Crystal & Space group & Case & Functional & Electronic specific heat coefficient Cel/T [mJ/(mol K²)] \\
\hline
TiSe & P6̄m2, hexagonal & - & PBEsol+DMFT & 1.026 \\
Al₃NiRu₂ & P4/mmm, tetragonal & - & PBEsol+DMFT & 7.746 \\
CuInTlCl₂Br₂ & Cmcm, orthorhombic & - & PBEsol+DMFT & 7.189 \\
L10 PtV & - & - & PBEsol+DMFT & 4.652 \\
GaMn₂W(110) & Fm3̄m, cubic & 8.3 Å thick layer & PBEsol+DMFT & 45.04 \\
Al₅NiY & P4/mmm, tetragonal & - & PBEsol+DMFT & 4.809 \\
ZrTiTe6 & Pm & - & PBEsol+DMFT & 5.432 \\
TiYC & P4/nmm, tetragonal & - & PBEsol+DMFT & 6.465 \\
Cd₂V₃HfC₂ & P3m1, trigonal & - & PBEsol+DMFT & 20.672 \\
Al₃PtFe₂ & P4/mmm, tetragonal & +2% [100] uniaxial strain & PBEsol+DMFT & 19.332 \\
Cu₂NiRh & Pmm2, orthorhombic & - & PBEsol+DMFT & 20.824 \\
ReNb₄ & I4/m, tetragonal & - & PBEsol+DMFT & 9.940 \\
NiTi₂As & P2₁/m, monoclinic & - & PBEsol+DMFT & 8.672 \\
ordered Hf₀.₈Ti₀.₂Zn(101) & P4/mmm, tetragonal & 9.5 Å thick layer & PBEsol+DMFT & 7.408 \\
AlPd₃ & P4/mbm, tetragonal & - & PBEsol+DMFT & 3.396 \\
TiPtGa & P63/mmc & (11-20) surface, 6.5 Å film & PBEsol+DMFT & 8.832 \\
TiZrCoSi2 & F222 & - & PBEsol+DMFT & 25.655 \\
Sn₄Co & Ccce, orthorhombic & - & PBEsol+DMFT & 5.525 \\
Al₂Ti & P2₁/m, monoclinic & lattice fixed to that of NiAl₂ & PBEsol+DMFT & 6.291 \\
Mo₂WZr & Fm3̄m, cubic & - & PBEsol+DMFT & 6.816 \\
Al₃Ni₅ & Cmmm, orthorhombic & +2% equibiaxial strain in (100) & PBEsol+DMFT & 15.464 \\
NiSb4Te7 & P-3m1 & - & PBEsol+DMFT & 23.44 \\
L21 GaCo₂Hf & - & - & PBEsol+DMFT & 23.424 \\
Au₂Ni & - & thin film exposing the (001) face, ca. 13 Å thick & PBEsol+DMFT & 12.540 \\